Calculated properties

Zn₂₀Fe₂Zr(100) surface [Fd3̄m], top layer half a layer of Fe₂Zn₂, then Zn by r²SCAN → E_vac − E_F 4.2 eV
MoSb₂S(001) surface [C2/m], top layer Sb, then Sb and Mo by r²SCAN → E_vac − E_F 4.6 eV
In₄PdLa(110) surface [Cmcm], 13.2 Å film by r2SCAN+rVV10 → E_vac − E_F 3.7 eV
ReMo₄S₉Te [Cm], two-dimensional structure, 1 layer by r2SCAN+D3(BJ) (remark: doubtful) → E_vac − E_F 4.0 eV
Ni₄PtFeMn₄(110) surface [P4/m], 4.7 Å film by r²SCAN → E_vac − E_F 3.9 eV
RhNiSr₃O₆(112̄0) surface [R3̄c], top layer 2 Sr, then 2 O by r²SCAN → E_vac − E_F 2.4 eV
GaCs₉O₄(110) surface [I4/mcm], top layer 2 Cs, then Cs by r2SCAN+rVV10 → E_vac − E_F 2.0 eV
Ru₂USi₂(100) surface [I4/mmm], 4.1 Å film by DFT-LDA (remark: not the ground state) → E_vac − E_F 4.8 eV
Mn₂CeSi₂(103) surface [I4/mmm], top layer Mn, then Si by r²SCAN → E_vac − E_F 3.6 eV
ZnNi₃B₂(201̄) surface [C2/m], top layer B, then Ni by r²SCAN → E_vac − E_F 4.9 eV
PrPtAl [Pnma], (101) surface, ending in Pr over Pt by r²SCAN → E_vac − E_F 2.7 eV
Ir₅La₂B₄(133) surface [Fmmm] by r²SCAN → E_vac − E_F 3.7 eV
Bi₄Rh(110) surface [P4/nbm], 6.6 Å film by r2SCAN+SOC → E_vac − E_F 3.9 eV
HfFeSi2 [Immm], (001) surface, ending in Hf over 2 Si by r²SCAN → E_vac − E_F 4.2 eV
GaRhHf(303̄2) surface [P6̄2m] by r²SCAN → E_vac − E_F 4.2 eV
BiZr(010) surface [Cmcm] by r2SCAN+D4 → E_vac − E_F 4.3 eV
MoTi₄N₄(001) surface [I4/m], 8.4 Å film by HISS → E_vac − E_F 2.9 eV
MnPdCaGe₂(100) surface [I4̄m2], 6.2 Å film by MS0 → E_vac − E_F 3.8 eV
In₁₁Ni₆Pr₅(110) surface [Cmmm], top layer Pr, then Ni by r²SCAN → E_vac − E_F 3.3 eV
Ga₃Y₅(213̄2) surface [P6₃/mcm] by r²SCAN → E_vac − E_F 3.3 eV
Ag₃SiTe₄(001) surface [I4̄2m] by r2SCAN+rVV10 → E_vac − E_F 5.4 eV
Zr3Co2Cu3 [P-62m], (10-10) surface, 5.7 Å film by HSE → E_vac − E_F 3.7 eV
Ni₃Gd(0001) surface [R3̄m], top layer Ni, then Gd by r²SCAN → E_vac − E_F 3.6 eV
Pd₅B(110) surface [C2/m] by r²SCAN → E_vac − E_F 4.6 eV